Computed values

According to DFT (LDA), SrMg2N2 (P-3m1, trigonal) (under biaxial strain of +0.8% in the (0001) plane) has a mean atomic volume of 14.0 Å³ per atom.

As measured, unstrained GaP (F-43m) has an electron mass of 0.35 m_e (298 K). According to DFT-PBE, cubic GaP (under biaxial strain of +0.5% in the (001) plane) has a CBM effective mass of 0.34 mₑ.

According to DFT-PBEsol, AlB3N4 (P63mc) has a ρ_calc of 3.438 g/cc, a mean nearest-neighbor separation of 1.617 angstrom, a length of lattice vector a of 5.427 angstrom, a unit-cell edge length c of 4.373 angstrom, a mean bond length at the Al site for 4-fold coordination of 1.819 angstrom and a mean bond length at the B site for 4-fold coordination of 1.604 angstrom.

According to PET-OMAD-S (machine-learned potential), GaBP2 (P3m1, trigonal) (remark: without LO-TO splitting) has a highest Γ-point phonon frequency of 699 1/cm.

According to DFT (r2SCAN), Ti2CO (P63/mmc, hexagonal) has a ΔEf of -1.94 eV/atom.

According to DFT-PBE, CeScPSe (R3m) has a ρ_calc of 5.43 g/cc, an energy relative to competing phases of 14 meV atom⁻¹, a cohesive energy (E_coh) of 5.31 eV/atom and a DOS at the Fermi level of 1.51 per eV per atom.

According to DFT-PBE, a neutral Al-on-Cd antisite in Ti4CdAlC2 (P-6m2) (32-atom cell) has a mean density of states in a window of roughly ±0.4 eV centred on EF of 0.506 states/eV per atom.

At the r²SCAN, of the electrons alone, at long wavelengths level, Th2Si(P2O7)3 (P21) shows an index of refraction of 1.649 and a double refraction of 0.030.

According to hybrid DFT (HSE06), TlCuZrSe3 (Cmcm) has a computed Eg of 1.05 eV.

According to rev-vdW-DF2, AlICl4 (C2/c, monoclinic) has a ρ_calc of 2.98 g/cc.

At the DFT (r2SCAN) level, alpha-cristobalite GeO2 (temperature: 300) shows a phonon mean free path at 50% cumulative lattice thermal conductivity at room temperature (BTE, r2SCAN) of 17.1 nm.

In the lab, Ti (Im-3m) shows a density of 4.35 g/cm³ (β, bcc, high-temperature phase) and a = 3.306 Å (β, bcc, high-temperature phase). At the DFT-PBEsol level, Ti (Im-3m) shows a ρ_calc of 4.811 g/cc, a mean nearest-neighbor separation of 2.779 angstrom, a length of lattice vector a of 3.209 angstrom and a shortest Ti–X distance (X any atom) of 2.779 angstrom.

At the DFT-PBEsol level, γ-TiCu (P4/nmm) shows a magnetic moment per atom of 0.00 μ_B/atom.

At the DFT-PBEsol level, half-Heusler NbFeBi (F-43m, cubic) shows a mean atomic volume of 18.1 Å³ per atom.

When K2MnCl6 (Fm-3m) is measured, the density is 2.56 g/cm³ (K2PtCl6 type, powder, X-ray density). At the DFT (r2SCAN) level, K2MnCl6 (Fm-3m, cubic) shows a ρ_calc of 2.52 g/cc, an energy relative to competing phases of -80 meV atom⁻¹ and a cohesive energy (E_coh) of 3.13 eV/atom.

At the DFT (r2SCAN) level, Ba4Mg2Ta2O11 (I4/mmm, tetragonal) (spin-unpolarized) shows a ρ_calc of 6.96 g/cc and a cohesive energy (E_coh) of 6.26 eV/atom.

According to r²SCAN, for the best-conducting or the mean polarisation, LiMgGa (P-3m1) has an energy ħω_pl of the lowest plasma resonance (highest-conductivity or mean polarisation) of 12.42 eV.

At the DFT (r2SCAN) level, CoAlGe (Pnma, orthorhombic) shows a computed Eg of 0.00 eV.

According to PET-OMat-S (machine-learned potential), B2 ScCd has a mean atomic volume of 22.3 Å³ per atom.

According to DFT (r2SCAN), GdMgPt2 (Fm-3m, cubic) has a ρ_calc of 12.44 g/cc, an energy relative to competing phases of 98 meV atom⁻¹, a cohesive energy (E_coh) of 5.27 eV/atom and a DOS at the Fermi level of 0.42 per eV per atom.

According to DFT (r2SCAN), LiSbS2 (R-3m, rhombohedral) has an ion-clamped dielectric constant of 10.02, a lowest optical phonon frequency ω_opt(Γ) of -65 1/cm and a frequency of the highest optical mode at the Γ point (LO–TO splitting included) of 340 1/cm.

At the r²SCAN+rVV10 level, SrNi2Ge (P63/mmc) shows a current spin polarization (I_maj − I_min)/(I_maj + I_min) of 0.0 %, a vF (rms) of 6.05 10⁵ m/s, a lowest intraband plasma frequency over all polarization directions of 1.43 eV, a ρλ figure of merit of 11.6 10⁻¹⁶ Ω m², a resistivity times electron mean free path along the axis where the product is smallest of 8.0 10⁻¹⁶ Ω m² and a resistivity–mean free path product along the least favorable axis of 107.5 10⁻¹⁶ Ω m².

According to DFT-PBE, Ac2Rh3Zn (R-3m) has a ρ_calc of 11.15 g/cc, an energy relative to competing phases of 4 meV atom⁻¹, a cohesive energy (E_coh) of 4.84 eV/atom and a DOS at the Fermi level of 0.58 per eV per atom.

At the r²SCAN+D3(BJ) level, an atomically thin sheet of Hf3S5Se (R3, rhombohedral) (1-layer slab) shows a mean nearest-neighbor separation of 2.550 angstrom, a vertical distance between the top and bottom atoms of 3.034 angstrom and a length of lattice vector a of 6.315 angstrom.

At the DFT (r2SCAN) level, Pr3Nb2N6 (I4/mmm) (remark: 4f moments left out) shows a magnetic moment per atom of 0.00 μ_B/atom.

At the PET-MAD-S 1.6 (machine-learned potential) level, CaPb2P2 (P-3m1, trigonal) shows a softest optical mode frequency at q = 0 (negative if unstable) of 41.59 1/cm.

According to DFT (r2SCAN), Fe3Mo5N8 (R3m, rhombohedral) has a ρ_calc of 8.04 g/cc, an energy relative to competing phases of 90 meV atom⁻¹ and a cohesive energy (E_coh) of 5.40 eV/atom.

At the PBE+D3(BJ) level, a sheet of HfSSe (P3m1) (5 layers) shows a cleavage energy Ecl of 0.45 J/m^2.

According to DFT-PBE, LiTi2In2 (I4/mmm, tetragonal) has a magnetic moment per atom of 0.00 μ_B/atom.

At the r²SCAN+rVV10 level, Sr3Cd3Sb4 (I-43d, cubic) shows a mean atomic volume of 29.4 Å³ per atom.

Measurements on CaS (oldhamite, Fm-3m) find a bulk modulus of 56.7 GPa (isothermal, high-pressure XRD). According to DFT-PBEsol, B1 CaS (under biaxial strain of +1.5% in the (001) plane) has a K0 of 56 GPa.

At the linear response in PBEsol level, YTe3 (Cmcm, orthorhombic) shows an electron-phonon mass enhancement parameter λ of 0.37.